First-principles data

Cu$_2$GeS$_3$ (copper germanium sulphide) (space group Imm2, orthorhombic) / DFT-r2SCAN / first-neighbor distance r(Ge–S): 2.21 Å / first-neighbor distance r(Cu–S): 2.27 Å
Cs$_6$PtSb$_2$ (space group R-3m, rhombohedral) / r²SCAN+rVV10 / first-neighbor distance r(Pt–Sb): 2.67 Å / first-neighbor distance r(Cs–Sb): 3.69 Å / nearest-neighbour Cs–Cs distance: 3.74 Å
Y$_4$Ni$_2$GaGe$_4$ (space group C2/m, monoclinic) / DFT-r2SCAN / first-neighbor distance r(Ni–Ge): 2.36 Å / first-neighbor distance r(Ga–Ge): 2.77 Å / first-neighbor distance r(Y–Ge): 2.88 Å
CsPdP$_2$O$_7$ (space group C2, monoclinic) / DFT-r2SCAN / first-neighbor distance r(P–O): 1.51 Å / first-neighbor distance r(Pd–O): 2.02 Å / first-neighbor distance r(Cs–O): 3.14 Å
La$_2$CdRhO$_6$ (space group P2$_1$/c, monoclinic) / DFT-r2SCAN / first-neighbor distance r(Rh–O): 1.99 Å / first-neighbor distance r(Cd–O): 2.24 Å / first-neighbor distance r(La–O): 2.37 Å
La$_2$AgZn$_5$ (space group Cmcm, orthorhombic) / DFT-r2SCAN / nearest-neighbour Zn–Zn distance: 2.53 Å / first-neighbor distance r(Ag–Zn): 2.63 Å / first-neighbor distance r(La–Zn): 3.17 Å
CaRhSb (space group Pnma, orthorhombic) / DFT-r2SCAN / first-neighbor distance r(Rh–Sb): 2.66 Å / first-neighbor distance r(Ca–Rh): 3.11 Å
Fe$_2$CoGe (space group P4/mmm, tetragonal) / DFT-r2SCAN / first-neighbor distance r(Co–Ge): 2.55 Å / nearest-neighbour Fe–Fe distance: 2.55 Å
CuNi9O10 (space group P-1) / r²SCAN+U / first-neighbor distance r(Cu–O): 2.01 Å / first-neighbor distance r(Ni–O): 2.02 Å
MnAu$_6$Al$_2$ (space group C2/m, monoclinic) / DFT-r2SCAN / first-neighbor distance r(Au–Al): 2.59 Å / first-neighbor distance r(Mn–Au): 2.75 Å
CaPtAu$_2$ (space group P4/mmm, tetragonal) / DFT-r2SCAN / first-neighbor distance r(Ca–Au): 2.95 Å / first-neighbor distance r(Pt–Au): 2.95 Å
Cu$_2$O$_3$ (copper sesquioxide) (space group Cmmm, orthorhombic) / DFT-r2SCAN / first-neighbor distance r(Cu–O): 1.81 Å
In2S5 (space group C2/c) / r²SCAN+rVV10 / nearest-neighbour S–S distance: 2.05 Å / first-neighbor distance r(In–S): 2.43 Å
Ca3In2Ge3 (space group Cmcm) / DFT-r2SCAN / first-neighbor distance r(In–Ge): 2.78 Å / first-neighbor distance r(Ca–Ge): 3.06 Å
Yb$_8$Si$_{11}$ (space group Imm2, orthorhombic) / DFT-r2SCAN / nearest-neighbour Si–Si distance: 2.34 Å / first-neighbor distance r(Yb–Si): 2.90 Å
NH$_4$AmHP$_3$O$_{10}$ (space group P-1, triclinic) / r²SCAN+rVV10 / first-neighbor distance r(H–O): 1.01 Å / first-neighbor distance r(N–H): 1.02 Å / first-neighbor distance r(P–O): 1.49 Å / first-neighbor distance r(Am–O): 2.37 Å
Ta$_5$Ir$_4$Au (space group P4/mmm, tetragonal) / DFT-r2SCAN / first-neighbor distance r(Ta–Ir): 2.77 Å / nearest-neighbour Au–Au distance: 2.86 Å
Np$_2$CmO$_6$ (space group P-3m1, trigonal) / DFT-r2SCAN / first-neighbor distance r(Np–O): 2.15 Å / Cm–O nearest-neighbor distance: 2.42 Å
Ni$_3$PtN (space group Pm-3m, cubic) / DFT-r2SCAN / first-neighbor distance r(Ni–N): 1.89 Å / first-neighbor distance r(Ni–Pt): 2.67 Å
K8O3Br2 (space group C2/m) / r²SCAN+rVV10 / first-neighbor distance r(K–O): 2.56 Å / first-neighbor distance r(K–Br): 3.26 Å
Ba$_3$Zn$_4$Sn$_4$ (space group Immm, orthorhombic) / DFT-r2SCAN / first-neighbor distance r(Zn–Sn): 2.65 Å / first-neighbor distance r(Ba–Zn): 3.51 Å
Mn$_3$ZnN (space group P2$_1$/m, monoclinic) / DFT-r2SCAN / first-neighbor distance r(Mn–N): 1.99 Å / first-neighbor distance r(Mn–Zn): 2.58 Å
Cs2NaHoCl6 (space group Fm-3m) / r²SCAN+rVV10 / first-neighbor distance r(Ho–Cl): 2.60 Å / first-neighbor distance r(Na–Cl): 2.70 Å / first-neighbor distance r(Cs–Cl): 3.75 Å
C14H12CuN2O10 (space group P-1) / r²SCAN+rVV10 / first-neighbor distance r(H–O): 0.98 Å / first-neighbor distance r(H–C): 1.08 Å / first-neighbor distance r(C–O): 1.22 Å / first-neighbor distance r(N–C): 1.33 Å / nearest-neighbour C–C distance: 1.38 Å / first-neighbor distance r(Cu–O): 1.95 Å